Computed values

Within r²SCAN, Y4ZrRh3 (space group I4/mcm) is found to have an energy above the ground-state hull of 51 meV per atom, a cohesive energy of the solid of 5.49 eV/atom, a DOS(EF) of 0.87 per eV per atom, a bare Sommerfeld coefficient of 16.48 mJ/(mol K²) and a volumetric mass density of 6.99 g/cm3.

Within r²SCAN, SrSc2Mg9 (space group #166) is found to have an energy above the ground-state hull of 43 meV per atom, a cohesive energy of the solid of 2.11 eV/atom, a DOS(EF) of 0.74 per eV per atom, a bare Sommerfeld coefficient of 20.9 mJ/(mol K²) and a volumetric mass density of 2.16 g/cm3.

Mg6AgZn (space group #139) was studied in r²SCAN, where its energy above the ground-state hull equals 42 meV per atom, its cohesive energy of the solid equals 1.88 eV/atom, its DOS(EF) equals 0.30 per eV per atom, its bare Sommerfeld coefficient equals 5.68 mJ/(mol K²) and its volumetric mass density equals 3.30 g/cm3.

Within r²SCAN, PdAl2 (space group #225) is found to have an energy above the ground-state hull of 39 meV per atom, a cohesive energy of the solid of 4.39 eV/atom, a DOS(EF) of 0.37 per eV per atom, a bare Sommerfeld coefficient of 2.58 mJ/(mol K²) and a volumetric mass density of 5.18 g/cm3.

La5IrGe2 (space group #62) was studied in r²SCAN, where its energy above the ground-state hull equals 0.0 meV per atom, its cohesive energy of the solid equals 5.18 eV/atom, its DOS(EF) equals 0.63 per eV per atom, its bare Sommerfeld coefficient equals 11.92 mJ/(mol K²), its volumetric mass density equals 7.31 g/cm3 and its DFT+SOC formation energy equals -0.857 eV/atom.

Within r²SCAN, Rh5Zn2Al (space group #139) is found to have an energy above the ground-state hull of 103 meV per atom, a cohesive energy of the solid of 4.66 eV/atom, a DOS(EF) of 0.66 per eV per atom, a bare Sommerfeld coefficient of 12.40 mJ/(mol K²) and a volumetric mass density of 10.31 g/cm3.

Ba3La3YSe8 (space group R-3m) was studied in r2SCAN+rVV10, where its energy above the ground-state hull equals 48 meV per atom, its cohesive energy of the solid equals 5.32 eV/atom, its DOS(EF) equals 0.33 per eV per atom, its bare Sommerfeld coefficient equals 11.6 mJ/(mol K²) and its volumetric mass density equals 5.23 g/cm3.

Ba4SrSb3O12 (space group #229) was studied in r²SCAN, where its energy above the ground-state hull equals 66 meV per atom, its cohesive energy of the solid equals 4.99 eV/atom, its DOS(EF) equals 0.11 per eV per atom, its bare Sommerfeld coefficient equals 5.4 mJ/(mol K²), its volumetric mass density equals 6.46 g/cm3 and its DFT+SOC formation energy equals -2.399 eV/atom.

CsCuSbSe3 (space group P21/m) was studied in r2SCAN+rVV10, where its energy above the ground-state hull equals 47 meV per atom, its cohesive energy of the solid equals 3.23 eV/atom, its DOS(EF) equals 0.57 per eV per atom, its bare Sommerfeld coefficient equals 8.04 mJ/(mol K²), its volumetric mass density equals 5.23 g/cm3 and its DFT+SOC formation energy equals -0.591 eV/atom.

RbYbS2 (space group R-3m) was studied in r2SCAN+rVV10, where its energy above the ground-state hull equals 1 meV per atom, its cohesive energy of the solid equals 4.25 eV/atom, its DOS(EF) equals 0.45 per eV per atom, its bare Sommerfeld coefficient equals 4.24 mJ/(mol K²), its volumetric mass density equals 5.09 g/cm3 and its DFT+SOC formation energy equals -1.962 eV/atom.

YW2Si2C (space group P4/mmm) was studied in r²SCAN, where its energy above the ground-state hull equals 85 meV per atom, its cohesive energy of the solid equals 6.55 eV/atom, its DOS(EF) equals 0.37 per eV per atom, its bare Sommerfeld coefficient equals 5.22 mJ/(mol K²), its volumetric mass density equals 9.31 g/cm3 and its DFT+SOC formation energy equals -0.365 eV/atom.

Within r2SCAN+rVV10, Y6Se5 (space group #12) is found to have an energy above the ground-state hull of 10 meV per atom, a cohesive energy of the solid of 5.44 eV/atom, a DOS(EF) of 0.50 per eV per atom, a bare Sommerfeld coefficient of 13.1 mJ/(mol K²) and a volumetric mass density of 5.61 g/cm3.

Within r2SCAN+rVV10, Ti3Te4Se2 (space group #156) is found to have an energy above the ground-state hull of 4 meV per atom, a cohesive energy of the solid of 4.34 eV/atom, a DOS(EF) of 0.34 per eV per atom, a bare Sommerfeld coefficient of 7.29 mJ/(mol K²), a volumetric mass density of 5.83 g/cm3 and a DFT+SOC formation energy of -0.987 eV/atom.

La3VN5 (space group I4/mcm) was studied in r²SCAN, where its energy above the ground-state hull equals 20 meV per atom, its cohesive energy of the solid equals 5.92 eV/atom, its DOS(EF) equals 0.38 per eV per atom, its bare Sommerfeld coefficient equals 8.10 mJ/(mol K²) and its volumetric mass density equals 6.60 g/cm3.

Ti3Co2Ga4 (space group C2/m) was studied in r²SCAN, where its energy above the ground-state hull equals 74 meV per atom, its cohesive energy of the solid equals 4.31 eV/atom, its DOS(EF) equals 0.41 per eV per atom, its bare Sommerfeld coefficient equals 8.64 mJ/(mol K²) and its volumetric mass density equals 6.98 g/cm3.

Cr2Te2ICl (space group Pmm2) was studied in r2SCAN+rVV10, where its energy above the ground-state hull equals 37 meV per atom, its cohesive energy of the solid equals 3.26 eV/atom, its DOS(EF) equals 0.18 per eV per atom, its bare Sommerfeld coefficient equals 2.52 mJ/(mol K²), its volumetric mass density equals 5.29 g/cm3 and its DFT+SOC formation energy equals -0.709 eV/atom.

Y4IrTe2Se (space group P2/m) was studied in r2SCAN+rVV10, where its energy above the ground-state hull equals 30 meV per atom, its cohesive energy of the solid equals 5.63 eV/atom, its DOS(EF) equals 0.52 per eV per atom, its bare Sommerfeld coefficient equals 9.92 mJ/(mol K²), its volumetric mass density equals 6.82 g/cm3 and its DFT+SOC formation energy equals -1.537 eV/atom.

Within r²SCAN, Ti4RhCu (space group P4/mmm) is found to have an energy above the ground-state hull of 17 meV per atom, a cohesive energy of the solid of 5.05 eV/atom, a DOS(EF) of 0.47 per eV per atom, a bare Sommerfeld coefficient of 6.66 mJ/(mol K²) and a volumetric mass density of 6.48 g/cm3.

Within r²SCAN, BaSrMg2 (space group #8) is found to have an energy above the ground-state hull of 72 meV per atom, a cohesive energy of the solid of 1.83 eV/atom, a DOS(EF) of 0.79 per eV per atom, a bare Sommerfeld coefficient of 7.44 mJ/(mol K²) and a volumetric mass density of 2.91 g/cm3.

Y2PdAuGa4 (space group #38) was studied in r²SCAN, where its energy above the ground-state hull equals 7 meV per atom, its cohesive energy of the solid equals 4.19 eV/atom, its DOS(EF) equals 0.24 per eV per atom, its bare Sommerfeld coefficient equals 4.64 mJ/(mol K²), its volumetric mass density equals 8.47 g/cm3 and its DFT+SOC formation energy equals -0.812 eV/atom.

Within r²SCAN, Mg2Ag4Ga5 (space group #71) is found to have an energy above the ground-state hull of 53 meV per atom, a cohesive energy of the solid of 2.69 eV/atom, a DOS(EF) of 0.33 per eV per atom, a bare Sommerfeld coefficient of 8.5 mJ/(mol K²) and a volumetric mass density of 6.92 g/cm3.

YScRhPd (space group #216) was studied in r²SCAN, where its energy above the ground-state hull equals 106 meV per atom, its cohesive energy of the solid equals 5.31 eV/atom, its DOS(EF) equals 0.53 per eV per atom, its bare Sommerfeld coefficient equals 4.96 mJ/(mol K²) and its volumetric mass density equals 7.52 g/cm3.

LiCaHg (space group #63) was studied in r²SCAN, where its energy above the ground-state hull equals 0.0 meV per atom, its cohesive energy of the solid equals 1.81 eV/atom, its DOS(EF) equals 0.56 per eV per atom, its bare Sommerfeld coefficient equals 3.93 mJ/(mol K²), its volumetric mass density equals 5.56 g/cm3 and its DFT+SOC formation energy equals -0.482 eV/atom.

PrIrIn5 (space group P4/mmm) was studied in r²SCAN (remark: 4f levels left out), where its energy above the ground-state hull equals 0.0 meV per atom, its DOS(EF) equals 0.27 per eV per atom, its bare Sommerfeld coefficient equals 4.48 mJ/(mol K²), its volumetric mass density equals 9.06 g/cm3 and its DFT+SOC formation energy equals -0.528 eV/atom.